Computed values

Within DFT (PBEsol), RuPd2NiGe2 (space group P42/nmc, #137) is found to have a unit-cell volume (12 atoms) of 169.6 Å³.

Within HSE06 hybrid DFT, MgCdZn2TeSe3 (space group Pm, #6) is found to have a unit-cell volume of 429.7 Å³, a number of formula units Z of 2 and a volume per atom of 26.85 Å³.

Within r2SCAN+U, Li2PuF6 (space group P-31m) is found to have a unit-cell volume of 106.9 Å³ and a number of atoms in the cell of 9.

Within HSE06 hybrid DFT, Co5GaC2 (space group Immm, #71) (remark: not the ground state; doubtful) is found to have a unit-cell volume of 161.2 Å³ and a number of atoms in the cell of 16.